Computed values

| formula | space group | theory | remark | result |
|---|---|---|---|---|
| δ-SrSiO3 | - | G0W0 with the Bethe-Salpeter equation (from r²SCAN) | - | calculated G0W0+BSE optical gap 6.84 eV; G0W0-BSE energy of the first direct exciton 6.84 eV; calculated electron–hole binding energy counted in the optical gap E_opt 0.72 eV |
| wolframite InTaO4 | P2/c | G0W0 with the Bethe-Salpeter equation (from r²SCAN) | estimated for the indirect exciton, with the direct one at 5.30 eV | calculated G0W0+BSE optical gap 5.08 eV |
| Sc2TiO5 | Cmcm | G0W0 with the Bethe-Salpeter equation (from r²SCAN) | estimated for the indirect exciton, with the direct one at 4.43 eV | calculated G0W0+BSE optical gap 4.34 eV |